Computed values

[r²SCAN] ZnRhNb6 [I4/mmm]: unit cell volume = 272.6 Å³, number of atoms in the cell = 16
[r²SCAN] AlCuSe2 [P42/m]: unit cell volume (8 atoms) = 211.1 Å³
[HSE12] GeSnC [I41md]: unit cell volume (12 atoms) = 217.1 Å³
[PBEsol+D3(BJ)] CaSr3O4 [Cmmm]: unit cell volume = 249.1 Å³, number of atoms in the cell = 16
[vdW-DF-cx] Ge5SiN8 [R-3m]: unit cell volume (hexagonal axes) = 417.8 Å³, number of atoms in the cell = 42
[PET-OMAD-S+D3(BJ) (machine-learned potential)] AsP [R3m]: unit cell volume (hexagonal axes, Z = 3) = 104.0 Å³
[r²SCAN] Hg3MgCa2O6 [P63/mcm]: unit cell volume (24 atoms) = 381.1 Å³
[vdW-DF3-opt1] LiTaF6 [Fm-3m]: unit cell volume (32 atoms) = 477.0 Å³
[optB86b-vdW] SeF6 [R-3]: unit cell volume (hexagonal axes, Z = 3) = 292.5 Å³
[r²SCAN] KLi2Br3 [Cmc21]: unit cell volume = 732.7 Å³, number of formula units Z = 4
[LDA] NdB6 [Pm-3m]: unit cell volume (7 atoms) = 67.76 Å³, volume per atom = 9.680 Å³
[r2SCAN+rVV10] Cs2Cl3 [P42/mnm]: unit cell volume = 395.6 Å³, number of formula units Z = 2, volume per atom = 39.56 Å³
[r2SCAN+rVV10] BaV2S5 [Pmmn]: unit cell volume (16 atoms) = 358.2 Å³
[r²SCAN] NiGe6 [P21]: unit cell volume (70 atoms) = 1404 Å³, volume per atom = 20.05 Å³
[PBEsol] RuTe2 [Pa-3]: unit cell volume (12 atoms) = 259.2 Å³
[r²SCAN] Pd5Ba4As5 [Cmcm]: unit cell volume = 1352 Å³, number of atoms in the cell = 56
[PBEsol] tetragonal Fe2B [I4/mcm]: unit cell volume (12 atoms) = 103.4 Å³
[r²SCAN] β-Sc: unit cell volume (2 atoms) = 50.26 Å³
[rVV10] ZrTe2 [R-3m]: unit cell volume (hexagonal axes, Z = 3) = 291.5 Å³
[r²SCAN] PtNiCo2 [P4/mmm]: unit cell volume (4 atoms) = 48.16 Å³
[r²SCAN] A15 Mo3Si: unit cell volume (8 atoms) = 116.9 Å³, volume per atom = 14.62 Å³
[r2SCAN+rVV10] Ba2Mn2Sb2O [P63/mmc]: unit cell volume (Z = 2) = 379.8 Å³
[r²SCAN] In3Pd4Hf [I4/mmm]: unit cell volume (16 atoms) = 280.5 Å³, volume per atom = 17.53 Å³
[r2SCAN+U+rVV10] Cr4K3F12 [R-3m]: unit cell volume (hexagonal axes, Z = 3) = 919.4 Å³